Sr3Ga3SiGe2H3 [R3] by r²SCAN (remark: doubtful: it includes the strain energy of another functional's geometry) → mixing energy relative to SrGaGeH and SrGaSiH in the P3m1 structure -0.082 meV per atom